First-principles data

Calculations on positive charge carriers (holes) in barium lanthanum zinc sulfide BaLa₂ZnS₅ (space group #140) with HSE06 + SOC yield a Seebeck coefficient S at T = 900 K and doping concentration 1e+18 cm⁻³ of 692 uV/K, a Seebeck coefficient S at T = 900 K and doping concentration 1e+19 cm⁻³ of 494 uV/K, a Seebeck coefficient S at T = 900 K and doping concentration 1e+20 cm⁻³ of 300 uV/K and a Seebeck coefficient S at T = 900 K and doping concentration 1e+21 cm⁻³ of 127 uV/K. With r2SCAN + SOC, we obtain for n-type carriers in tetragonal silver tantalate a Seebeck coefficient S at T = 900 K and doping concentration 1e+18 cm⁻³ of -718 uV/K, a Seebeck coefficient S at T = 900 K and doping concentration 1e+19 cm⁻³ of -520 uV/K, a Seebeck coefficient S at T = 900 K and doping concentration 1e+20 cm⁻³ of -324 uV/K and a Seebeck coefficient S at T = 900 K and doping concentration 1e+21 cm⁻³ of -141 uV/K. Calculations on positive charge carriers (holes) in palladium indium arsenide Pd₅InAs (space group #123) with r2SCAN + SOC (remark: The undoped crystal's own electrons and holes change the coefficient by 10 μV/K or more up to 10²⁰ per cm³ at 300 K, up to 10²¹ at 600 K and up to 10²¹ at 900 K, and the second set's often at heavier doping and lower temperature too. Those values, of which some even have their sign reversed, hang on the overlap, and on giving electrons and holes the same relaxation time. r2SCAN can close a real gap) yield a Seebeck coefficient S at T = 900 K and doping concentration 1e+18 cm⁻³ of 0 uV/K, a Seebeck coefficient S at T = 900 K and doping concentration 1e+19 cm⁻³ of 0 uV/K, a Seebeck coefficient S at T = 900 K and doping concentration 1e+20 cm⁻³ of 1 uV/K and a Seebeck coefficient S at T = 900 K and doping concentration 1e+21 cm⁻³ of 12 uV/K. With r2SCAN + SOC, we obtain for n-type carriers in potassium orthogermanate (space group #2) a Seebeck coefficient S at T = 900 K and doping concentration 1e+18 cm⁻³ of -538 uV/K, a Seebeck coefficient S at T = 900 K and doping concentration 1e+19 cm⁻³ of -342 uV/K and a Seebeck coefficient S at T = 900 K and doping concentration 1e+20 cm⁻³ of -159 uV/K.